Computed values

r²SCAN+rVV10 gives SnCl₄·2H₂O (Pbcn, No. 60) an energy above hull (E_hull) of 0.0 meV atom⁻¹, a cohesive energy (E_coh) of 3.33 eV atom⁻¹, a mass per unit volume of 2.74 g cm⁻³ and a formation enthalpy with spin-orbit coupling of -1.169 eV atom⁻¹. r²SCAN+U predicts that Sr₃FeTiO₇ (Aea2, No. 41) (remark: the magnetic order is undecided) has a net spin moment of 0.3 μ_B/atom. r2SCAN predicts that La₈RhGa₂ (C2/m, No. 12) has a theoretical energy gap of 0.0 eV. r²SCAN shifted to the HSE06 gap + SOC gives SrThF₆ (Fm-3m, No. 225) a threshold energy for direct absorption of 10 per micrometer of 9.70 eV, a 589 nm absorption coefficient due to k-conserving transitions of 0.00 per μm and a limiting efficiency of a 0.5-micrometre-thick solar cell based on the direct absorption spectrum of 0.0 %. r2SCAN predicts that K₆Si₁₀O₂₃ (Amm2, No. 38) has a shear modulus μ of 25 GPa and an elastic modulus of 62 GPa. r²SCAN+rVV10 predicts that CaBrCl (P3m1, No. 156) has an energy above hull (E_hull) of 19 meV atom⁻¹, a cohesive energy (E_coh) of 4.20 eV atom⁻¹ and a mass per unit volume of 2.89 g cm⁻³. r²SCAN+rVV10 predicts that CsCeSiSe4 (P212121) has an E_VBM − E_VBM(opposite spin) of 1.08 eV and a fully spin-polarised energy range at the bottom of the conduction band of 0.69 eV. r²SCAN+rVV10 gives amorphous Si₂₃.₁P₄.₉Zr₄.₆O₆₇.₅ (remark: a learned potential made the glass; this method failed its lab check; its conductivities tend to be low) a harmonic Allen-Feldman heat conductivity at 300 K of 0.800 W/(m K) and a thermal diffusivity α at 300 K of 0.452 mm²/s.